Pt5Ag intermetallic [P4/mmm] was studied in DFT (PBEsol), where its unit cell volume (Z = 1) equals 91.57 Å³ and its volume per atom equals 15.26 Å³.
Within r2SCAN+rVV10, LiBiSnTe3 [Imm2] is found to have a cell volume of 362.6 Å³ and a number of atoms in the cell of 12.
Within DFT (PBEsol), T-La2CuO4 [I4/mmm] is found to have a unit cell volume of 184.3 Å³ and a number of formula units Z of 2.
rubidium sodium manganese hydride (RbNa2MnH6) [P2_1/c] was studied in r2SCAN meta-GGA, where its unit-cell volume equals 256.0 Å³ and its number of atoms in the cell equals 20.
tin hafnium oxide (Sn3HfO8) [C2/m] was studied in DFT (PBEsol), where its unit cell volume (24 atoms) equals 294.7 Å³.
GeSiO4 [C222_1] was studied in MACE-MPA-0 (machine-learned potential), where its conventional cell volume (24 atoms) equals 376.2 Å³.
SrBaB2F10 [Imm2] was studied in HSE06 hybrid DFT, where its cell volume V (28 atoms) equals 375.4 Å³.
AlHg2AgSe2S2 [Cm] was studied in r2SCAN+SOC, where its conventional cell volume equals 403.3 Å³ and its number of atoms in the cell equals 16.
Ba4Sb3 [I-43d] was studied in SevenNet-0 (machine-learned potential), where its unit-cell volume equals 1187 Å³ and its number of atoms in the cell equals 28.
lithium silver gallium telluride (LiAgGa2Te4) [I-4] was studied in r2SCAN+D4, where its unit-cell volume (Z = 2) equals 477.5 Å³.
barium platinum oxide (Ba3PtO4) [I4/mmm] was studied in r2SCAN meta-GGA, where its cell volume V equals 291.2 Å³ and its number of atoms in the cell equals 16.
Within PET-OMat-S (machine-learned potential), Al3Co3Ru3Zr2Hf [Imm2] is found to have a cell volume V (Z = 2) of 352.0 Å³.